DFT results

formula, space group, theory, "calculated energy gap, corrected for any spin-orbit coupling, minus the depth of the self-trapped hole (STH) state measured from the VBM [eV]"
RbPbPS4, P212121, "derived from HSE06, and from the study of self-trapping (r²SCAN, with the carrier's self-interaction removed), with any spin-orbit correction", 1.66